Computed values

With DFT (r2SCAN), we obtain for H interstitial at the NiSi0.5Ge0.5(10-1)/Si0.5Ge0.5(111) interface (0.94×10¹⁴ per cm²) (remark: the Fermi level reaches a band edge; an idealized interface; this method failed its lab check) a shift of the electron barrier (doped less clean) of 0.10 eV.